Q: What does PBEsol give for MgZn2Se3 (space group Imm2)?
A: The conventional cell volume is 282.9 Å³ and the number of formula units Z is 2.

Q: What does r2SCAN give for Ag2LiAsTe4 (space group I-4)?
A: The conventional cell volume is 496.1 Å³ and the number of atoms in the cell is 16.

Q: What does r2SCAN give for Ti7SnO (space group P3m1)?
A: The conventional cell volume (9 atoms) is 143.1 Å³.

Task: estimate the r²SCANh result for Ti3Sn7O20 (space group Cmmm).
Answer: conventional cell volume (Z = 2) 688.2 Å³

Task: estimate the PBEsol result for ZnMoO4 (space group I41/a).
Answer: conventional cell volume (24 atoms) 265.2 Å³

Q: What does LDA give for fluorite-type cobalt disilicide (space group Fm-3m)?
A: The conventional cell volume (Z = 4) is 147.7 Å³.

Task: estimate the r2SCAN result for Al3AsSb2 (space group P6_3mc).
Answer: conventional cell volume (12 atoms) 326.5 Å³

Task: estimate the HSE06 result for Pb5Se2Te3 (space group I4/mmm).
Answer: conventional cell volume 652.0 Å³ and number of atoms in the cell 20

Task: estimate the PBE result for PbSiGe2 (space group Pmn2_1).
Answer: conventional cell volume 216.1 Å³, number of atoms in the cell 8 and volume per atom 27.01 Å³

Task: estimate the HSE06+D3 result for CuBe2GaTe4 (space group I-42m).
Answer: conventional cell volume 378.7 Å³, number of atoms in the cell 16 and volume per atom 23.67 Å³

Q: What does PBEsol give for Pd2Ni3 (space group C2/m)?
A: The conventional cell volume is 121.9 Å³, the number of formula units Z is 2 and the volume per atom is 12.19 Å³.

Q: What does PBE+D3(BJ) give for Sb2S3 (space group Pnma)?
A: The conventional cell volume is 469.7 Å³, the number of atoms in the cell is 20 and the volume per atom is 23.49 Å³.

Q: What does MS2 give for LiScAuIn (space group F-43m)?
A: The conventional cell volume is 284.0 Å³ and the number of atoms in the cell is 16.

Task: estimate the MACE-MPA-0 (machine-learned potential) result for Sr2ScTaO6 (space group Pmm2).
Answer: conventional cell volume 137.6 Å³ and number of atoms in the cell 10

Q: What does PBE give for BaLaTe4 (space group P4/nbm)?
A: The conventional cell volume is 435.7 Å³ and the number of atoms in the cell is 12.

Task: estimate the r2SCAN result for YMnCo4 (space group F-43m).
Answer: conventional cell volume 335.0 Å³ and number of atoms in the cell 24

Q: What does PET-OMAD-S (machine-learned potential) give for CuAl3 (space group Pm-3m)?
A: The conventional cell volume (4 atoms) is 58.83 Å³.

Q: What does PBE give for body-centered cubic elemental tantalum?
A: The conventional cell volume (2 atoms) is 36.52 Å³ and the volume per atom is 18.26 Å³.

Task: estimate the LDA result for Pb2GeSiO8 (space group C2/m).
Answer: conventional cell volume 261.9 Å³ and number of formula units Z 2

Q: What does r2SCAN give for CsInF3 (space group Fm-3m)?
A: The conventional cell volume (Z = 8) is 828.0 Å³.

Task: estimate the r2SCAN result for NaRuO3 (space group R-3c).
Answer: conventional cell volume (hexagonal axes, Z = 6) 322.7 Å³

Task: estimate the HSE06 result for zinc orthosilicate (space group I-42d).
Answer: conventional cell volume (28 atoms) 319.8 Å³

Task: estimate the LDA result for Ba2Ag2Cu2Se3S (space group Cm).
Answer: conventional cell volume 444.1 Å³, number of formula units Z 2 and volume per atom 22.20 Å³

Task: estimate the PBEsol result for LiNaBi2Ti4O12 (space group Amm2) (remark: doubtful: it relaxed to a cell whose proportions differ from the given one's by over 8%).
Answer: conventional cell volume 487.9 Å³ and number of formula units Z 2

Task: estimate the GAM result for Zr2TiRh9 (space group P-3m1).
Answer: conventional cell volume (Z = 1) 183.8 Å³

Q: What does RPBE give for GdRh (space group Pm-3m)?
A: The conventional cell volume (Z = 1) is 42.76 Å³.

Q: What does PET-OMAD-S (machine-learned potential) give for SnHfS4 (space group Cmmm)?
A: The conventional cell volume (Z = 2) is 269.1 Å³.

Q: What does PBEsol give for WMoP3N (space group Cm)?
A: The conventional cell volume is 155.9 Å³ and the number of atoms in the cell is 12.

Task: estimate the PBEsol+U result for YCuSe2 (space group R-3m).
Answer: conventional cell volume (hexagonal axes, 12 atoms) 339.6 Å³

Task: estimate the PBEsol result for Co2Cu4Al (space group C2/m).
Answer: conventional cell volume (14 atoms) 158.3 Å³

Q: What does rigid-ion Morse (force field) give for Sr2Sc2O5 (space group P4/mmm)?
A: The conventional cell volume is 133.6 Å³, the number of formula units Z is 1 and the volume per atom is 14.85 Å³.

Task: estimate the HSE06+D3(BJ) result for SiSSe (space group Cmmm).
Answer: conventional cell volume (12 atoms) 280.5 Å³ and volume per atom 23.38 Å³